1. film of gallium arsenide (100) (F-43m) on strontium stannate (010) (Pnma), fit 2: r²SCAN+rVV10 work per unit area to separate the interface into two free surfaces 1.57 J/m2, d$_{min}$ (film–substrate) 1.84 Å, interfacial dipole energy -0.348 eV
2. film of chromium aluminum carbide (0001) (P6$_3$/mmc) on niobium ditelluride (20-1) (C2/m): r²SCAN+rVV10 work per unit area to separate the interface into two free surfaces 2.14 J/m2, d$_{min}$ (film–substrate) 2.53 Å, contact potential difference -0.276 eV
3. film of indium(001) (I4/mmm) on lanthanum bismuthide (100) (Fm-3m): r²SCAN+rVV10 work per unit area to separate the interface into two free surfaces 0.890 J/m2, d$_{min}$ (film–substrate) 3.53 Å, contact potential difference 0.271 eV
4. film of rubidium bromide (100) (Fm-3m) on terbium nitride (100) (Fm-3m): r²SCAN+rVV10 work per unit area to separate the interface into two free surfaces 0.329 J/m2, d$_{min}$ (film–substrate) 3.26 Å, interfacial dipole energy -1.05 eV